Calculated properties

Be1 Bi2 O9 Ta1 V1 (space group Cm) by r2SCAN+rVV10 → average volume per atom 12 Å^3/atom